We ran r2SCAN+rVV10 with HSE06 band edges on Ca on the Ag site (Ca(Ag)) in monoclinic AgCaSbTe3 [P21/m] (remark: further charges may be stable) and found that its unpaired electrons (charge +1) is 0.00 and its unpaired electrons (charge 0) is 1.
When Co on the Zr site (Co(Zr)) in rhombohedral Ba7ZrB6O18 [R-3] is calculated with r2SCAN with HSE06 band edges, the unpaired electrons (charge 0) is 1, the unpaired electrons (charge -2) is 3 and the unpaired electrons (charge -3) is 4.
We ran r2SCAN+rVV10 with HSE06 band edges on Sb on the In site (Sb(In)) in indium antimonide (remark: further charges may be stable) and found that its unpaired electrons (charge +2) is 0.00 and its unpaired electrons (charge +1) is 1.
When a vacancy on the Li sublattice (V(Li)) in rhombohedral lithium niobate [R3c] is calculated with r2SCAN with HSE06 band edges, the unpaired electrons (charge +2) is 1, the unpaired electrons (charge +1) is 0.00 and the unpaired electrons (charge -1) is 0.00.
When F on the O site (F(O)) in monoclinic lithium hafnate [C2/c] (site 8f at 0.23 0.42 0.51) is calculated with r2SCAN with HSE06 band edges (remark: further charges may be stable), the unpaired electrons (charge +1) is 0.00 and the unpaired electrons (charge 0) is 1.
We ran r2SCAN with HSE06 band edges on Al on the Si site (Al(Si)) in tetragonal MgAg2SiS4 [I-4] and found that its unpaired electrons (charge 0) is 1 and its unpaired electrons (charge -1) is 0.00.
We ran r2SCAN with HSE06 band edges on a vacancy on the O sublattice (v(O)) in orthorhombic gallium vanadate [Cmcm] (site 8f at 0 0.24 0.03) (remark: further charges may be stable) and found that its unpaired electrons (charge +2) is 0.00, its unpaired electrons (charge +1) is 1, its unpaired electrons (charge 0) is 0.00 and its unpaired electrons (charge -1) is 1.
When Zn on the Ba site (Zn(Ba)) in triclinic barium zinc pyrophosphate [P-1] is calculated with r2SCAN with HSE06 band edges, the unpaired electrons (charge +1) is 1, the unpaired electrons (charge 0) is 0.00, the unpaired electrons (charge -1) is 1 and the unpaired electrons (charge -2) is 0.00.